CsC2N3 (R3) / r2SCAN / density ρ 3.52 g/cc / energy relative to competing phases 34 meV atom⁻¹ / cohesive energy E_c 5.25 eV atom⁻¹
cubic Rb2AgRhCl6 (Fm-3m, no. 225) / r2SCAN+rVV10 / density ρ 3.99 g/cc / energy relative to competing phases -7 meV atom⁻¹ / cohesive energy E_c 3.31 eV atom⁻¹
trigonal Ag3CuF6 (P-3m1, no. 164) / r2SCAN / density ρ 5.42 g/cc / energy relative to competing phases 89 meV atom⁻¹ / cohesive energy E_c 3.13 eV atom⁻¹
tetragonal BaIr4B4 (P42/n, no. 86) / r2SCAN / density ρ 13.03 g/cc / cohesive energy E_c 6.59 eV atom⁻¹ / DOS at E_F 0.47 per eV per atom